First-principles data

vanadium digermanide (VGe2) in Pnma by PET-MAD-S 1.6 (machine-learned potential) → unit cell volume 180.6 Å³, number of formula units Z 4
orthorhombic indium(II) sulfide by r2SCAN+rVV10 → unit cell volume 189.4 Å³, number of atoms in the cell 8
Ag2SeO4 in Fddd by r2SCAN+rVV10 → unit cell volume (Z = 8) 777.8 Å³, volume per atom 13.89 Å³
Y2RhB6 in Pmma by DFT (r2SCAN) → unit cell volume (18 atoms) 194.4 Å³